## ordered Si$_{0.5}$Ge$_{0.5}$ (Pmma, No. 51)
PBEsol results
bulk modulus K: 81 GPa

## ordered Hf$_{0.5}$Ti$_{0.5}$N (R3m, No. 160)
PET-OMat-S (machine-learned potential) results
bulk modulus K: 189 GPa

## ordered YSe$_{0.75}$S$_{0.25}$ (Pm-3m, No. 221)
PET-OMAD-S (machine-learned potential) results
bulk modulus K: 83 GPa

## LaIr3 (R-3m)
r²SCAN results
bulk modulus K: 198 GPa

## Be1 C2 Sc2 (I4/mmm, No. 139)
PBE results
bulk modulus K: 127 GPa

## C15 HfMo$_2$
PBE results
bulk modulus K: 196 GPa

## Mg2Si (Fm-3m), +1.5% uniaxial strain along [001]
PBEsol results
bulk modulus K: 54 GPa
experiment: unstrained Mg2Si (Fm-3m): bulk modulus 55 GPa (Voigt average from measured stiffnesses)

## N2 Ta1 Ti1 (R-3m, No. 166)
r²SCAN results
bulk modulus K: 318 GPa

## B1 Co1 Mo1 (Pnma, No. 62)
r²SCAN results
bulk modulus K: 329 GPa

## Al1 Ba1 Si1 (P-6m2, No. 187)
PBE+D3(BJ) results
bulk modulus K: 52 GPa

## In1 N3 Sc1 Y1 (P3m1, No. 156)
PBEsol results
bulk modulus K: 185 GPa

## perovskite KMgF$_3$ (Pm-3m, No. 221)
PBEsol results
bulk modulus K: 75 GPa
experiment: bulk modulus 75.11 GPa (cubic perovskite, 293 K, adiabatic, from single-crystal elastic constants, ultrasonic pulse)

## As1 Cs1 K2 (Fm-3m, No. 225)
r2SCAN+rVV10 results
bulk modulus K: 18 GPa

## CdMgSSe (P3m1)
PET-OMAD-S (machine-learned potential) results
bulk modulus K: 53 GPa

## ordered NaBr$_{0.25}$Cl$_{0.75}$ (Pm-3m, No. 221)
PBEsol results
bulk modulus K: 25 GPa

## NaBiAl2O6 (R3)
r²SCAN results
bulk modulus K: 164 GPa

## dhcp Nd
r²SCAN results
bulk modulus K: 33 GPa
experiment: bulk modulus 32.7 GPa (298 K, isothermal)

## Ga2Cu (P-3m1)
PBEsol results
bulk modulus K: 93 GPa

## AlB2-type USi$_2$
r²SCAN results
bulk modulus K: 106 GPa